DFT results

Formula & Space group & Theory & Remark & Formation energy from the elements [eV/atom] \\
\hline
Zr3S4Se2 & P3m1 & LDA & doubtful: it includes the strain energy of another functional's geometry & -1.6 \\